r²SCAN+rVV10 predicts that amorphous Si₀.₃₉Mg₀.₃₅B₀.₂₆O₁.₀₇N₀.₃ (remark: a learned potential made the glass) has a mean bond length of 1.781 Å and a formation energy of -2.443 eV/atom.